Calculated properties

Task: estimate the r2SCAN+U result for UNb2O6 (C2/m, monoclinic).
Answer: volume of the unit cell (Z = 2) 238.3 Å³

Q: What does SevenNet-l3i5 (machine-learned potential) give for ordered Zr0.5Ti0.5NiSi (P-4m2, tetragonal)?
A: The cell volume is 92.87 Å³ and the number of atoms in the cell is 6.

Q: What does PBEsol give for Zr4TaC5 (I4/m, tetragonal)?
A: The conventional cell volume (20 atoms) is 246.0 Å³.

Q: What does r2SCAN give for RuAsTe (P2_1/c, monoclinic)?
A: The unit cell volume (Z = 4) is 239.0 Å³.

Task: estimate the PBE result for Ge5STe4 (Cm, monoclinic).
Answer: conventional cell volume 536.7 Å³ and number of formula units Z 2

Q: What does MACE-MPA-0 (machine-learned potential) give for SrCuS2 (Cmcm)?
A: The cell volume (Z = 4) is 375.2 Å³.

Task: estimate the PBEsol result for Y2TiNbGe2 (P-4m2, tetragonal).
Answer: unit cell volume (Z = 1) 122.4 Å³

Q: What does BEEF-vdW give for ordered CoGa0.5Al0.5 (P4/mmm, tetragonal)?
A: The cell volume V (4 atoms) is 47.33 Å³.

Task: estimate the PBEsol result for KRuO3 (Pm-3m, cubic).
Answer: unit cell volume 57.41 Å³, number of atoms in the cell 5 and volume per atom 11.48 Å³

Task: estimate the PET-OMAD-S (machine-learned potential) result for PtAl4 (I4/mmm, tetragonal).
Answer: cell volume (10 atoms) 154.1 Å³ and volume per atom 15.41 Å³

Q: What does r2SCAN give for HfTi7N8 (Fm-3m, cubic)?
A: The volume of the conventional unit cell is 625.3 Å³ and the number of formula units Z is 4.

Task: estimate the PBE result for Ta6CoGe2 (I4/mcm, tetragonal).
Answer: conventional cell volume 595.8 Å³, number of formula units Z 4 and volume per atom 16.55 Å³

Task: estimate the r2SCAN result for Mg3Y2Lu2Co2 (P2/m, monoclinic).
Answer: unit-cell volume (Z = 1) 208.3 Å³ and volume per atom 23.15 Å³

Q: What does r2SCAN give for UFe2P2 (I4/mmm, tetragonal)?
A: The cell volume is 142.5 Å³ and the number of atoms in the cell is 10.

Q: What does EAM (force field) give for Ti2Ta (P3m1)?
A: The conventional cell volume (Z = 4) is 214.3 Å³.

Task: estimate the HSE06+D3 result for bismuth selenide iodide (P3m1, trigonal).
Answer: unit cell volume (3 atoms) 97.14 Å³